Calculations on amorphous SnO2-ZnO-Al2O3 (21.9 mol% ZnO and 9.3 mol% Al2O3, balance SnO2) with r2SCAN+rVV10 (remark: a learned potential made the glass) yield an isochoric specific heat capacity from harmonic phonons at 100 K of 0.170 J/(g K), an isochoric specific heat capacity from harmonic phonons at 150 K of 0.257 J/(g K), an isochoric specific heat capacity from harmonic phonons at 200 K of 0.326 J/(g K), an isochoric specific heat capacity from harmonic phonons at 250 K of 0.379 J/(g K), an isochoric specific heat capacity from harmonic phonons at 300 K of 0.418 J/(g K) and an isochoric specific heat capacity from harmonic phonons at 400 K of 0.469 J/(g K).
With r2SCAN, we obtain for Fe60B20P12Co8 glass (remark: a learned potential made the glass) an isochoric specific heat capacity from harmonic phonons at 100 K of 0.235 J/(g K), an isochoric specific heat capacity from harmonic phonons at 150 K of 0.341 J/(g K), an isochoric specific heat capacity from harmonic phonons at 200 K of 0.408 J/(g K), an isochoric specific heat capacity from harmonic phonons at 250 K of 0.451 J/(g K), an isochoric specific heat capacity from harmonic phonons at 300 K of 0.479 J/(g K) and an isochoric specific heat capacity from harmonic phonons at 400 K of 0.513 J/(g K).
Calculations on amorphous Ta62Si38 with r2SCAN (remark: a learned potential made the glass) yield an isochoric specific heat capacity from harmonic phonons at 500 K of 0.195 J/(g K) and an isochoric specific heat capacity from harmonic phonons at 600 K of 0.198 J/(g K).
Calculations on amorphous Zr79Si21 oxide with r2SCAN+rVV10 (remark: a learned potential made the glass) yield an isochoric specific heat capacity from harmonic phonons at 500 K of 0.593 J/(g K) and an isochoric specific heat capacity from harmonic phonons at 600 K of 0.616 J/(g K).
Calculations on Co61B20P19 glass with r2SCAN (remark: a learned potential made the glass) yield an isochoric specific heat capacity from harmonic phonons at 500 K of 0.527 J/(g K) and an isochoric specific heat capacity from harmonic phonons at 600 K of 0.538 J/(g K).
With r2SCAN+rVV10, we obtain for amorphous Al38Sn35In27 oxide (remark: a learned potential made the glass) an isochoric specific heat capacity from harmonic phonons at 100 K of 0.168 J/(g K), an isochoric specific heat capacity from harmonic phonons at 150 K of 0.260 J/(g K), an isochoric specific heat capacity from harmonic phonons at 200 K of 0.336 J/(g K), an isochoric specific heat capacity from harmonic phonons at 250 K of 0.395 J/(g K), an isochoric specific heat capacity from harmonic phonons at 300 K of 0.440 J/(g K) and an isochoric specific heat capacity from harmonic phonons at 400 K of 0.498 J/(g K).
Calculations on amorphous Si61B39 oxynitride with 23% N with r2SCAN+rVV10 (remark: a learned potential made the glass) yield an isochoric specific heat capacity from harmonic phonons at 100 K of 0.259 J/(g K), an isochoric specific heat capacity from harmonic phonons at 150 K of 0.413 J/(g K), an isochoric specific heat capacity from harmonic phonons at 200 K of 0.549 J/(g K), an isochoric specific heat capacity from harmonic phonons at 250 K of 0.668 J/(g K), an isochoric specific heat capacity from harmonic phonons at 300 K of 0.771 J/(g K) and an isochoric specific heat capacity from harmonic phonons at 400 K of 0.933 J/(g K).
With r2SCAN+rVV10, we obtain for amorphous SiO2/La2O3-doped Al2O3 (14.8 mol% SiO2 and 7.4 mol% La2O3) (remark: a learned potential made the glass) an isochoric specific heat capacity from harmonic phonons at 100 K of 0.211 J/(g K), an isochoric specific heat capacity from harmonic phonons at 150 K of 0.358 J/(g K), an isochoric specific heat capacity from harmonic phonons at 200 K of 0.487 J/(g K), an isochoric specific heat capacity from harmonic phonons at 250 K of 0.594 J/(g K), an isochoric specific heat capacity from harmonic phonons at 300 K of 0.679 J/(g K) and an isochoric specific heat capacity from harmonic phonons at 400 K of 0.797 J/(g K).
With r2SCAN+rVV10, we obtain for amorphous Se71As16Sn13 (remark: a learned potential made the glass) an isochoric specific heat capacity from harmonic phonons at 500 K of 0.294 J/(g K) and an isochoric specific heat capacity from harmonic phonons at 600 K of 0.295 J/(g K).
With r2SCAN+rVV10, we obtain for amorphous Se64In19Si17 (remark: a learned potential made the glass) an isochoric specific heat capacity from harmonic phonons at 100 K of 0.209 J/(g K), an isochoric specific heat capacity from harmonic phonons at 150 K of 0.252 J/(g K), an isochoric specific heat capacity from harmonic phonons at 200 K of 0.276 J/(g K), an isochoric specific heat capacity from harmonic phonons at 250 K of 0.290 J/(g K), an isochoric specific heat capacity from harmonic phonons at 300 K of 0.299 J/(g K) and an isochoric specific heat capacity from harmonic phonons at 400 K of 0.309 J/(g K).
Calculations on amorphous C94Si6 at 2.103 g/cm³ with r2SCAN+rVV10 (remark: a learned potential made the glass) yield an isochoric specific heat capacity from harmonic phonons at 100 K of 0.155 J/(g K), an isochoric specific heat capacity from harmonic phonons at 150 K of 0.311 J/(g K), an isochoric specific heat capacity from harmonic phonons at 200 K of 0.477 J/(g K), an isochoric specific heat capacity from harmonic phonons at 250 K of 0.637 J/(g K), an isochoric specific heat capacity from harmonic phonons at 300 K of 0.786 J/(g K) and an isochoric specific heat capacity from harmonic phonons at 400 K of 1.04 J/(g K).
Calculations on Pd0.8Si0.2 glass with r2SCAN (remark: a learned potential made the glass) yield an isochoric specific heat capacity from harmonic phonons at 500 K of 0.268 J/(g K) and an isochoric specific heat capacity from harmonic phonons at 600 K of 0.270 J/(g K).
Calculations on amorphous HfO2-Ta2O5-BaO (30.3 mol% BaO and 21.2 mol% Ta2O5, balance HfO2) with r2SCAN+rVV10 (remark: a learned potential made the glass) yield an isochoric specific heat capacity from harmonic phonons at 100 K of 0.134 J/(g K), an isochoric specific heat capacity from harmonic phonons at 150 K of 0.187 J/(g K), an isochoric specific heat capacity from harmonic phonons at 200 K of 0.228 J/(g K), an isochoric specific heat capacity from harmonic phonons at 250 K of 0.258 J/(g K), an isochoric specific heat capacity from harmonic phonons at 300 K of 0.281 J/(g K) and an isochoric specific heat capacity from harmonic phonons at 400 K of 0.310 J/(g K).
Calculations on amorphous Zn0.6In0.4O1.2 with r2SCAN+rVV10 (remark: a learned potential made the glass) yield an isochoric specific heat capacity from harmonic phonons at 500 K of 0.483 J/(g K) and an isochoric specific heat capacity from harmonic phonons at 600 K of 0.495 J/(g K).
With r2SCAN+rVV10, we obtain for amorphous Al2O3-Ta2O5 (49 mol% Ta2O5, balance Al2O3) (remark: a learned potential made the glass) an isochoric specific heat capacity from harmonic phonons at 500 K of 0.475 J/(g K) and an isochoric specific heat capacity from harmonic phonons at 600 K of 0.497 J/(g K).
Calculations on amorphous Ge30Ag19Te51 with r2SCAN+rVV10 (remark: a learned potential made the glass) yield an isochoric specific heat capacity from harmonic phonons at 500 K of 0.230 J/(g K) and an isochoric specific heat capacity from harmonic phonons at 600 K of 0.231 J/(g K).
With r2SCAN+rVV10, we obtain for amorphous Se50Te33Ge17 (remark: a learned potential made the glass) an isochoric specific heat capacity from harmonic phonons at 500 K of 0.261 J/(g K) and an isochoric specific heat capacity from harmonic phonons at 600 K of 0.262 J/(g K).
With r2SCAN+rVV10, we obtain for amorphous B2O3-doped SiO2 (4.2 mol% B2O3) (remark: a learned potential made the glass; the cells have voids) an isochoric specific heat capacity from harmonic phonons at 100 K of 0.262 J/(g K), an isochoric specific heat capacity from harmonic phonons at 150 K of 0.412 J/(g K), an isochoric specific heat capacity from harmonic phonons at 200 K of 0.539 J/(g K), an isochoric specific heat capacity from harmonic phonons at 250 K of 0.647 J/(g K), an isochoric specific heat capacity from harmonic phonons at 300 K of 0.739 J/(g K) and an isochoric specific heat capacity from harmonic phonons at 400 K of 0.883 J/(g K).
With r2SCAN+rVV10, we obtain for amorphous SnO2-In2O3-Ga2O3-ZnO (20.6 mol% ZnO, 15.5 mol% In2O3 and 13.5 mol% Ga2O3, balance SnO2) (remark: a learned potential made the glass) an isochoric specific heat capacity from harmonic phonons at 500 K of 0.469 J/(g K) and an isochoric specific heat capacity from harmonic phonons at 600 K of 0.484 J/(g K).
Calculations on amorphous In2O3-HfO2-SnO2 (41.8 mol% In2O3 and 15.6 mol% SnO2, balance HfO2) with r2SCAN+rVV10 (remark: a learned potential made the glass) yield an isochoric specific heat capacity from harmonic phonons at 500 K of 0.378 J/(g K) and an isochoric specific heat capacity from harmonic phonons at 600 K of 0.389 J/(g K).
With r2SCAN+rVV10, we obtain for amorphous HfO2-SiO2-Al2O3 (38.6 mol% SiO2 and 13.6 mol% Al2O3, balance HfO2) (remark: a learned potential made the glass) an isochoric specific heat capacity from harmonic phonons at 500 K of 0.498 J/(g K) and an isochoric specific heat capacity from harmonic phonons at 600 K of 0.522 J/(g K).